Task: estimate the PET-MAD-S 1.6 (machine-learned potential) result for TaSi4C5 (R3m).
Answer: volume of the conventional unit cell (hexagonal axes) 332.9 Å³ and number of formula units Z 3

Task: estimate the MS-PBEl result for CsNaK2I4 (P2/m).
Answer: volume of the conventional unit cell 397.5 Å³ and number of formula units Z 1